Simulation summary

Within HSE06, K₂AgCoF₆ (Immm) is found to have a theoretical band gap of 2.0 eV. Within HSE06, Cu₂ZnInGaSe₅ (C222₁) is found to have a theoretical band gap of 1.3 eV. RhNbO4 (I41md) was studied in r2SCAN, where its theoretical band gap equals 1.2 eV. Cs₃Rb₂OsO₆ (C2/m) was studied in HSE06, where its theoretical band gap equals 1.3 eV.